Calculated properties

Calculations on monoclinic Zn3Ta2O8 (No. 15) with r²SCAN, quasi-harmonic to first order, at constant pressure, with the electrons' part, if any yield a heat capacity at constant pressure at 300 K (r2SCAN) of 248 J/(mol K).
With r²SCAN, we obtain for tetragonal Sr2Ta5O9 (No. 123) an energy above the ground-state hull of 48 meV atom⁻¹, a cohesive energy of 7.12 eV per atom, a DOS at the Fermi level of 0.13 per eV per atom, a bare electronic specific heat coefficient γ of 4.8 mJ/(mol K²), a crystallographic density D_x of 9.86 g/cm³ and a formation energy per atom including spin-orbit coupling of -2.807 eV per atom.
With r²SCAN+rVV10, we obtain for orthorhombic NiCr2Te2 (No. 72) an energy above the ground-state hull of 116 meV atom⁻¹, a cohesive energy of 3.69 eV per atom, a DOS at the Fermi level of 0.21 per eV per atom, a bare electronic specific heat coefficient γ of 2.45 mJ/(mol K²), a crystallographic density D_x of 6.76 g/cm³ and a formation energy per atom including spin-orbit coupling of -0.196 eV per atom.
Calculations on Ta2VB4 (Immm) with PBEsol+DMFT yield a γ_el of 7.686 mJ/(mol K²).
Calculations on cubic V6CrAl (No. 200) with r²SCAN yield an energy above the ground-state hull of 64 meV atom⁻¹, a cohesive energy of 4.46 eV per atom, a DOS at the Fermi level of 0.83 per eV per atom, a bare electronic specific heat coefficient γ of 15.68 mJ/(mol K²) and a crystallographic density D_x of 5.98 g/cm³.
With r²SCAN, we obtain for tetragonal La2MnAgC (No. 123) an energy above the ground-state hull of 7 meV atom⁻¹, a cohesive energy of 4.55 eV per atom, a DOS at the Fermi level of 0.66 per eV per atom, a bare electronic specific heat coefficient γ of 7.75 mJ/(mol K²) and a crystallographic density D_x of 6.64 g/cm³.
With r²SCAN, harmonic, we obtain for monoclinic Ba8Bi3AsSe2 (No. 5) an upper-to-lower edge frequency ratio of the lowest phonon band gap (r2SCAN, 1 if no gap) of 1, a zero-point vibrational energy (ZPVE) from the r2SCAN meta-GGA of 14.2 meV atom⁻¹ and a phonon entropy at 298 K calculated with r2SCAN of 727 J/(mol K).
Calculations on orthorhombic In5Te (No. 65) with r²SCAN yield an energy above the ground-state hull of 136 meV atom⁻¹, a cohesive energy of 2.40 eV per atom, a DOS at the Fermi level of 0.36 per eV per atom, a bare electronic specific heat coefficient γ of 5.16 mJ/(mol K²), a crystallographic density D_x of 6.85 g/cm³ and a formation energy per atom including spin-orbit coupling of -0.021 eV per atom.
Calculations on non-crystalline Zr79Si8B13 with r²SCAN (remark: a learned potential made the glass) yield a vibrational contribution to the entropy at 300 K of 4.05 k_B per atom and a ZPE of 35.0 meV atom⁻¹.
Calculations on Hf4Co2NiPt (Pm) (1 + 1 superlattice) with PBEsol+DMFT yield a γ_el of 14.776 mJ/(mol K²).
Calculations on monoclinic Fe2Co3Pt4 (No. 12) with r²SCAN yield an energy above the ground-state hull of 48 meV atom⁻¹, a cohesive energy of 5.35 eV per atom, a DOS at the Fermi level of 0.56 per eV per atom, a bare electronic specific heat coefficient γ of 11.79 mJ/(mol K²), a crystallographic density D_x of 14.7 g/cm³ and a formation energy per atom including spin-orbit coupling of -0.205 eV per atom.
With r²SCAN, we obtain for MAB phase Mn2AlB2 (No. 65) a constant-volume heat capacity at 50 K of 5.5 J/(mol K), a constant-volume heat capacity at 100 K of 30.0 J/(mol K), a constant-volume heat capacity at 200 K of 70.5 J/(mol K), a constant-volume heat capacity at 298 K of 91.5 J/(mol K), a constant-volume heat capacity at 600 K of 114.0 J/(mol K) and a constant-volume heat capacity at 1000 K of 120.5 J/(mol K).
Calculations on orthorhombic Zr3Co6Si5 (No. 59) with r²SCAN yield an energy above the ground-state hull of 28 meV atom⁻¹, a cohesive energy of 5.60 eV per atom, a DOS at the Fermi level of 0.31 per eV per atom, a bare electronic specific heat coefficient γ of 10.2 mJ/(mol K²) and a crystallographic density D_x of 6.87 g/cm³.
Calculations on tetragonal Y4RuPt3 (No. 123) with r²SCAN yield an energy above the ground-state hull of 40 meV atom⁻¹, a cohesive energy of 6.04 eV per atom, a DOS at the Fermi level of 0.41 per eV per atom, a bare electronic specific heat coefficient γ of 7.68 mJ/(mol K²), a crystallographic density D_x of 10.46 g/cm³ and a formation energy per atom including spin-orbit coupling of -1.030 eV per atom.
With r²SCAN, we obtain for MgAuZn (P-62m) an energy above the ground-state hull of 9 meV atom⁻¹, a cohesive energy of 2.61 eV per atom, a DOS at the Fermi level of 0.23 per eV per atom, a bare electronic specific heat coefficient γ of 1.65 mJ/(mol K²), a crystallographic density D_x of 8.94 g/cm³ and a formation energy per atom including spin-orbit coupling of -0.428 eV per atom.
Calculations on monoclinic SrTiF6·2H2O (No. 14) with r²SCAN yield a S_vib at 50 K of 31 J/(mol K), a S_vib at 100 K of 91 J/(mol K), a S_vib at 200 K of 203 J/(mol K), a S_vib at 298 K of 291 J/(mol K), a S_vib at 600 K of 477 J/(mol K) and a S_vib at 1000 K of 630 J/(mol K).
In the lab, HfN (Fm-3m) shows a heat capacity of 39.4 J/(mol K) (298.15 K). Calculations on rock-salt HfN with r²SCAN yield a constant-volume heat capacity at 50 K of 9.4 J/(mol K), a constant-volume heat capacity at 100 K of 20.0 J/(mol K), a constant-volume heat capacity at 200 K of 32.6 J/(mol K), a constant-volume heat capacity at 298 K of 39.8 J/(mol K), a constant-volume heat capacity at 600 K of 47.0 J/(mol K) and a constant-volume heat capacity at 1000 K of 48.8 J/(mol K).
Calculations on orthorhombic Cs2AgNbSe4 (No. 70) with r²SCAN+rVV10 yield a S_vib at 50 K of 85.6 J/(mol K), a S_vib at 100 K of 176.8 J/(mol K), a S_vib at 200 K of 295.2 J/(mol K), a S_vib at 298 K of 369.6 J/(mol K), a S_vib at 600 K of 506.4 J/(mol K) and a S_vib at 1000 K of 608.0 J/(mol K).
Calculations on CrPd2O6 (C2/m) with PBEsol+DMFT yield a γ_el of 65.907 mJ/(mol K²).
With r²SCAN+rVV10, we obtain for monoclinic BaYNiTe3 (No. 12) an energy above the ground-state hull of 79 meV atom⁻¹, a cohesive energy of 4.55 eV per atom, a DOS at the Fermi level of 0.26 per eV per atom, a bare electronic specific heat coefficient γ of 3.72 mJ/(mol K²), a crystallographic density D_x of 6.07 g/cm³ and a formation energy per atom including spin-orbit coupling of -1.380 eV per atom.
Calculations on BaZn2AlSi (I4mm) with r²SCAN yield an energy above the ground-state hull of 43 meV atom⁻¹, a cohesive energy of 2.95 eV per atom, a DOS at the Fermi level of 0.32 per eV per atom, a bare electronic specific heat coefficient γ of 3.75 mJ/(mol K²) and a crystallographic density D_x of 5.00 g/cm³.
Calculations on cubic SrPt6P2 (No. 205) with r²SCAN yield an energy above the ground-state hull of 0.0 meV atom⁻¹, a cohesive energy of 5.49 eV per atom, a DOS at the Fermi level of 0.36 per eV per atom, a bare electronic specific heat coefficient γ of 7.65 mJ/(mol K²), a crystallographic density D_x of 14.2 g/cm³ and a formation energy per atom including spin-orbit coupling of -0.708 eV per atom.
With r²SCAN, we obtain for Ba2Pd5Au5 (Pmmm) an energy above the ground-state hull of 0.0 meV atom⁻¹, a cohesive energy of 4.03 eV per atom, a DOS at the Fermi level of 0.23 per eV per atom, a bare electronic specific heat coefficient γ of 6.6 mJ/(mol K²), a crystallographic density D_x of 11.93 g/cm³ and a formation energy per atom including spin-orbit coupling of -0.553 eV per atom.
Calculations on La2Pd3AgP4 (P-4m2) with r²SCAN yield an energy above the ground-state hull of 63 meV atom⁻¹, a cohesive energy of 4.62 eV per atom, a DOS at the Fermi level of 0.27 per eV per atom, a bare electronic specific heat coefficient γ of 6.4 mJ/(mol K²) and a crystallographic density D_x of 7.45 g/cm³.